Calculated properties

Na₄GaCr₃O₈ [R3̄m] was studied in r2SCAN+U, where its energy separation to the next valence band of the same spin equals 0.04 eV.